Compound, Symmetry, Method, Remark, Energy of formation [eV per atom], measured
strontium gallium oxide (Sr3Ga2O6), Cmc21, r2SCAN, -, -2.63, -
Na3Sc2AlO6, C2/m, r2SCAN, -, -2.96, -
Zr4IrGa intermetallic, I422, r2SCAN, -, -0.59, -
ordered MgBe2Se0.5S2.5, P1, PBEsol, -, -1.12, -
scandium gallium nitride (Sc5GaN6), P2/m, PET-OMAD-S (machine-learned potential), -, -1.76, -
C13H12F3N5, P-1, r2SCAN+rVV10, -, -0.21, -
Li4MnOF5, C2/m, r2SCAN+U, -, -2.89, -
hafnium tin sulfide (HfSnS4), C2/c, LDA, doubtful: it includes the strain energy of another functional's geometry, -1.04, -
strontium arsenide (Sr3As2), Pnma, r2SCAN, -, -1.32, "Sr3As2 (phase not stated): formation enthalpy = -147.3 kcal/mol, or -1.278 eV/atom (298 K)"
CaPt2Al9 intermetallic, I41/amd, r2SCAN, -, -0.54, -
francium cesium platinum hydride (FrCsPtH2), P4/nmm, SCAN+rVV10, -, -0.39, -
barium tantalum selenide (Ba3Ta2Se9), P21/c, vdW-DF-cx, -, -1.32, -